Calculated properties

Compound, Symmetry, Theory, Remark, B/G, Longitudinal elastic wave velocity (v_l) [km/s], Transverse sound velocity [km/s], Average sound speed v_avg [km/s], Debye temp. [K], Minimal lattice thermal conductivity (k_min) [W/m-K]
tetragonal FeScTeO6, P4_2nm, r2SCAN+U, -, 2.02, 7.82, 4.27, 4.76, 631, 1.8
tetragonal YInBi2, P4/mmm, r2SCAN+rVV10, "metallic, and in good metals electrons carry most of the heat", 2.44, 2.97, 1.53, 1.71, 167, 0.36
tetragonal YPdAl6, P4/mmm, r2SCAN meta-GGA, "metallic, and in good metals electrons carry most of the heat", 1.87, 6.39, 3.57, 3.98, 446, 1.1
tetragonal LaMnPdGe2, I-4m2, r2SCAN meta-GGA, "metallic, and in good metals electrons carry most of the heat", 1.90, 4.74, 2.63, 2.93, 324, 0.77
orthorhombic LaMg4Ag, Pmma, r2SCAN meta-GGA, "metallic, and in good metals electrons carry most of the heat", 1.97, 4.46, 2.45, 2.73, 279, 0.61
monoclinic Sr2YMoO6, P2_1/c, r2SCAN+U, -, 2.09, 6.60, 3.57, 3.98, 493, 1.3
BaSn(AsO4)2, P-3, r2SCAN meta-GGA, -, 1.46, 4.24, 2.54, 2.81, 341, 0.86
hexagonal ScMn6Ga2Ge4, P-6m2, r2SCAN meta-GGA, "metallic, and in good metals electrons carry most of the heat", 1.18, 5.27, 3.33, 3.66, 443, 1.1
rhombohedral Sr2TeSe, R3m, r2SCAN+rVV10, -, 1.71, 3.91, 2.25, 2.49, 230, 0.45
CuAuSe3, Pnma, r2SCAN meta-GGA, "metallic, and in good metals electrons carry most of the heat", 2.29, 2.92, 1.53, 1.72, 180, 0.41
tetragonal MnRuIr2, P4/mmm, r2SCAN meta-GGA, "metallic, and in good metals electrons carry most of the heat", 1.60, 5.45, 3.18, 3.53, 438, 1.1
La2Co3RuAs4, P-4m2, r2SCAN meta-GGA, "metallic, and in good metals electrons carry most of the heat", 1.82, 5.25, 2.95, 3.29, 380, 0.94